Cd2Hg2SeTe3 (#42) by HSE06 hybrid DFT → calculated smallest direct gap 0.613 eV
K3Ta2AsO9 (P-3m1) by HSE06 hybrid DFT → calculated smallest direct gap 4.510 eV